Calculated properties

r2SCAN+rVV10 predicts that Hg3C2H2 (I213, #199) has a magnetic moment of 0.00 μB/formula unit.

r2SCAN+rVV10 gives tetragonal barium titanate (P4mm, #99) a magnetic moment of 0.00 μB/formula unit.

r2SCAN+rVV10 gives O2RbTl (R-3m, #166) a magnetic moment of 0.00 μB/formula unit.

BEEF-vdW gives Co2RhSc3 (I4/mmm, #139) a magnetic moment of 0.28 μB/formula unit.

HSE06 hybrid DFT gives MoNi7 (Fm-3m, #225) (remark: doubtful: the run may have ended in a false, metastable or unconverged electronic or spin state) a magnetic moment of 2.65 μB/formula unit.

r2SCAN meta-GGA predicts that O4Sc3 (I4/mmm, #139) has a magnetic moment of 0.00 μB/formula unit.

rev-vdW-DF2 gives I2PdRhSe2 (C2/m, #12) a magnetic moment of 0.00 μB/formula unit.

GGA-PBEsol predicts that Mn2NiSr (R3m, #160) (remark: not the ground state) has a magnetic moment of 5.8 μB/formula unit.

LDA+U gives copper niobate (P42/mnm, #136) a magnetic moment of 1.00 μB/formula unit.

r2SCAN+rVV10 gives B2 cobalt aluminide (Pm-3m, #221) a magnetic moment of 0.00 μB/formula unit.

r2SCAN+U gives CaMn2O8Sr3 (P4mm, #99) a magnetic moment of 0.00 μB/formula unit.

MS2 gives C15 V2Zr (remark: in its own antiferromagnetic order) a magnetic moment of 0.00 μB/formula unit.

r2SCAN meta-GGA predicts that Ge2SeTe (Pm, #6) has a magnetic moment of 0.00 μB/formula unit.

r2SCAN meta-GGA gives MgZr8Al2Pb3SnN4 (P3m1) a magnetic moment of 0.00 μB/formula unit.

WC gives Br6OsRb2 (Fm-3m, #225) (remark: another spin order may be lower) a magnetic moment of 2.00 μB/formula unit.

r2SCAN meta-GGA gives KLaS2 (R-3m) a magnetic moment of 0.00 μB/formula unit.

r2SCAN meta-GGA predicts that AlAs4Ca3La (P-43n, #218) has a magnetic moment of 0.00 μB/formula unit.

r2SCAN meta-GGA gives Ag16CGe7Mg8O32 (I-4, #82) a magnetic moment of 0.00 μB/formula unit.

r2SCAN meta-GGA predicts that Fe3LiO5 (P21, #4) has a magnetic moment of 0.00 μB/formula unit.

r2SCAN meta-GGA predicts that CuSeO4 (Cmcm) (remark: other calculations of this phase find no net moment) has a magnetic moment of 1.00 μB/formula unit.

r2SCAN meta-GGA predicts that Al24OsRe23Si24 (Amm2, #38) has a magnetic moment of 0.00 μB/formula unit.

r2SCANh predicts that LiCo2O4 (P2/m) has a magnetic moment of 0.00 μB/formula unit.

r2SCAN meta-GGA predicts that Pd2Cu (Immm) has a magnetic moment of 0.00 μB/formula unit.

HSE06 hybrid DFT predicts that Al2Ga4O9 (P-3c1, #165) has a magnetic moment of 0.00 μB/formula unit.